First-principles data

* cubic Laves phase HfCo$_{2}$: HSE06 volume of the conventional unit cell (Z = 8) 357.8 Å³
* PdCu$_{2}$In$_{2}$ (space group No. 166): HSE03 unit cell volume (hexagonal axes, 15 atoms) 247.0 Å³
* VMoS$_{4}$F (space group No. 2): r2SCAN+rVV10 unit cell volume 1024 Å³, number of formula units Z 8
* zinc blende CdTe: PBEsol unit cell volume (8 atoms) 270.8 Å³
* CuAl$_{3}$ (space group No. 123): PBEsol cell volume V (Z = 1) 58.86 Å³
* SiSe$_{2}$ (space group No. 205): r2SCAN+D3(BJ) volume of the conventional unit cell 229.8 Å³, number of atoms in the cell 12
* Cs(UO$_{2}$)$_{2}$(C$_{2}$O$_{4}$)$_{2}$(OH)·H$_{2}$O (space group No. 11): r2SCAN+U volume of the conventional unit cell (48 atoms) 722.9 Å³
* Pd$_{3}$PtAg$_{2}$Ga$_{2}$ (space group No. 107): PBEsol cell volume 238.4 Å³, number of formula units Z 2
* BaSrSi4 (space group C2221): r2SCAN volume of the conventional unit cell 585.8 Å³, number of formula units Z 4, volume per atom 24.41 Å³
* Sn$_{3}$C (space group No. 31): PBEsol cell volume V (8 atoms) 190.5 Å³
* C$_{14}$H$_{8}$AsF$_{8}$N$_{3}$S (space group No. 15): r2SCAN+rVV10 unit-cell volume 1571 Å³, number of atoms in the cell 140
* CaMg$_{4}$Sn$_{3}$ (space group No. 123): r2SCAN cell volume (Z = 1) 212.4 Å³, volume per atom 26.55 Å³
* ordered CaSn$_{0.75}$Ge$_{0.25}$ (space group No. 25): PBEsol unit cell volume 224.3 Å³, number of atoms in the cell 8
* NaCl-type ScS: PET-MAD-S 1.6 (machine-learned potential) conventional cell volume (8 atoms) 141.6 Å³
* NbPtNi (space group No. 44): RPBE unit cell volume 89.58 Å³, number of formula units Z 2
* TaHfSe$_{4}$ (space group No. 187): PBE+D3(BJ) unit cell volume (6 atoms) 136.3 Å³
* La$_{3}$ONSe$_{2}$ (space group No. 12): r2SCANh unit cell volume (Z = 4) 677.9 Å³
* InB$_{2}$AlSb$_{4}$ (space group No. 160): PBEsol unit-cell volume (hexagonal axes) 583.1 Å³, number of formula units Z 3
* NbWVC$_{3}$ (space group No. 38): HSE06 unit cell volume (12 atoms) 123.0 Å³
* NaCa$_{2}$AsO (space group No. 123): mBEEF cell volume V (Z = 1) 98.94 Å³, volume per atom 19.79 Å³
* Al$_{6}$VCrMn$_{8}$ (space group No. 139): PET-OMat-S (machine-learned potential) volume of the unit cell (Z = 2) 397.4 Å³
* Al$_{2}$WN$_{4}$ (space group No. 227): r2SCAN volume of the unit cell 563.4 Å³, number of atoms in the cell 56
* Na2CdSnSe4 (space group C2/m): PBEsol unit cell volume (16 atoms) 381.1 Å³
* NaTiO(PO$_{4}$) (space group No. 9): r2SCAN unit cell volume 360.6 Å³, number of atoms in the cell 32